{"formula": "AgTePSe", "sg": "#160", "xc": "PBEsol", "formation energy [eV/atom]": 0.1}
{"formula": "SmCsGeSe4", "sg": "#19", "xc": "vdW-DF3-opt2", "formation energy [eV/atom]": -1.2}
{"formula": "Sn4Ag4CaBa3", "sg": "#5", "xc": "MS2", "remark": "doubtful: it includes the strain energy of another functional's geometry", "formation energy [eV/atom]": -0.5}
{"formula": "Ti2GaCu2LiO8", "sg": "#44", "xc": "r2SCAN+U", "formation energy [eV/atom]": -2.2}
{"formula": "Mo2TiSi2C5", "sg": "#156", "xc": "RPA@r2SCAN", "formation energy [eV/atom]": 0.1}
{"formula": "AlCdSbS", "sg": "#160", "xc": "r2SCAN", "formation energy [eV/atom]": -0.6}
{"formula": "CuAuMg2", "sg": "#123", "xc": "LDA", "formation energy [eV/atom]": -0.4}
{"formula": "Sr2InNbO6", "sg": "P21/c", "xc": "BLYP", "formation energy [eV/atom]": -2.7}
{"formula": "V2O5", "sg": "Fdd2", "xc": "r2SCAN", "formation energy [eV/atom]": -2.4, "experimental value": "V2O5 (orthorhombic, Pmmn): formation enthalpy = -1551 kJ/mol (298 K)"}
{"formula": "Sn2Au5Sr", "sg": "#71", "xc": "r2SCAN", "formation energy [eV/atom]": -0.4}
{"formula": "CuZn3MnZr", "sg": "#160", "xc": "HSE06", "remark": "doubtful: it includes the strain energy of another functional's geometry", "formation energy [eV/atom]": -0.1}
{"formula": "Mn2DyO6", "sg": "#162", "xc": "r2SCAN", "formation energy [eV/atom]": -2.4}
{"formula": "MnFe", "sg": "P-6m2", "case": "P-6m2 order with 64% unlike pairs", "xc": "MACE-MPA-0 (machine-learned potential)", "formation energy [eV/atom]": 0.1}
{"formula": "RhLaSi2", "sg": "#63", "xc": "PBEsol", "formation energy [eV/atom]": -1.0}
{"formula": "Ba3Nb2S7", "sg": "I4/mmm", "xc": "r2SCAN+rVV10", "formation energy [eV/atom]": -1.9}
{"formula": "AuAgLa4Ge4", "sg": "#8", "xc": "PBEsol", "formation energy [eV/atom]": -0.8}